Simulation summary

Zn4SeS3 [No. 160] by r2SCAN → one-dimensional rms displacement of Zn atoms at 0 K 0.047 angstrom, one-dimensional rms displacement of Se atoms at 0 K 0.041 angstrom, one-dimensional rms displacement of S atoms at 0 K 0.049 angstrom
HfZr3C4 [Pm-3m] by r2SCAN → one-dimensional rms displacement of Hf atoms at 0 K 0.026 angstrom, one-dimensional rms displacement of Zr atoms at 0 K 0.030 angstrom, one-dimensional rms displacement of C atoms at 0 K 0.052 angstrom
KBaMnO4 [No. 62] by r2SCAN+U → one-dimensional rms displacement of K atoms at 0 K 0.064 angstrom, one-dimensional rms displacement of Ba atoms at 0 K 0.039 angstrom, one-dimensional rms displacement of Mn atoms at 0 K 0.041 angstrom, one-dimensional rms displacement of O atoms at 0 K 0.070 angstrom
Eu4OCl6 [No. 186] by r2SCAN+rVV10 → one-dimensional rms displacement of Eu atoms at 0 K 0.040 angstrom, one-dimensional rms displacement of O atoms at 0 K 0.058 angstrom, one-dimensional rms displacement of Cl atoms at 0 K 0.060 angstrom
Zn2MnAl3S8 [R-3m] by r2SCAN → one-dimensional rms displacement of Zn atoms at 0 K 0.045 angstrom, one-dimensional rms displacement of Mn atoms at 0 K 0.044 angstrom, one-dimensional rms displacement of Al atoms at 0 K 0.053 angstrom, one-dimensional rms displacement of S atoms at 0 K 0.049 angstrom
Ba2PtTiO6 [No. 225] by r2SCAN → one-dimensional rms displacement of Ba atoms at 0 K 0.033 angstrom, one-dimensional rms displacement of Pt atoms at 0 K 0.024 angstrom, one-dimensional rms displacement of Ti atoms at 0 K 0.039 angstrom, one-dimensional rms displacement of O atoms at 0 K 0.056 angstrom
InAlO3 [No. 148] by r2SCAN → one-dimensional rms displacement of In atoms at 0 K 0.032 angstrom, one-dimensional rms displacement of Al atoms at 0 K 0.043 angstrom, one-dimensional rms displacement of O atoms at 0 K 0.051 angstrom
Hf2ZrC2 [No. 166] by r2SCAN → one-dimensional rms displacement of Hf atoms at 0 K 0.028 angstrom, one-dimensional rms displacement of Zr atoms at 0 K 0.031 angstrom, one-dimensional rms displacement of C atoms at 0 K 0.052 angstrom
KReF8 [No. 129] by r2SCAN → one-dimensional rms displacement of K atoms at 0 K 0.072 angstrom, one-dimensional rms displacement of Re atoms at 0 K 0.036 angstrom, one-dimensional rms displacement of F atoms at 0 K 0.074 angstrom
NbFeRuGa [F-43m] by r2SCAN → one-dimensional rms displacement of Nb atoms at 0 K 0.032 angstrom, one-dimensional rms displacement of Fe atoms at 0 K 0.038 angstrom, one-dimensional rms displacement of Ru atoms at 0 K 0.031 angstrom, one-dimensional rms displacement of Ga atoms at 0 K 0.037 angstrom
NaBa3NbO6 [No. 167] by r2SCAN → one-dimensional rms displacement of Na atoms at 0 K 0.064 angstrom, one-dimensional rms displacement of Ba atoms at 0 K 0.037 angstrom, one-dimensional rms displacement of Nb atoms at 0 K 0.033 angstrom, one-dimensional rms displacement of O atoms at 0 K 0.062 angstrom
K2NiO2 [I4/mmm] by r2SCAN+U → one-dimensional rms displacement of K atoms at 0 K 0.061 angstrom, one-dimensional rms displacement of Ni atoms at 0 K 0.051 angstrom, one-dimensional rms displacement of O atoms at 0 K 0.071 angstrom
Cu2InGaO4 [P-3m1] by r2SCAN → one-dimensional rms displacement of Cu atoms at 0 K 0.050 angstrom, one-dimensional rms displacement of In atoms at 0 K 0.033 angstrom, one-dimensional rms displacement of Ga atoms at 0 K 0.038 angstrom, one-dimensional rms displacement of O atoms at 0 K 0.052 angstrom
mullite-type Al5O6(BO3) by r2SCAN → one-dimensional rms displacement of Al atoms at 0 K 0.042 angstrom, one-dimensional rms displacement of B atoms at 0 K 0.050 angstrom, one-dimensional rms displacement of O atoms at 0 K 0.052 angstrom
KPb2Br5 [No. 140] by r2SCAN+rVV10 → one-dimensional rms displacement of K atoms at 0 K 0.074 angstrom, one-dimensional rms displacement of Pb atoms at 0 K 0.043 angstrom, one-dimensional rms displacement of Br atoms at 0 K 0.053 angstrom
CoMn2O4 [I41/amd] by r2SCAN+U → one-dimensional rms displacement of Co atoms at 0 K 0.041 angstrom, one-dimensional rms displacement of Mn atoms at 0 K 0.038 angstrom, one-dimensional rms displacement of O atoms at 0 K 0.054 angstrom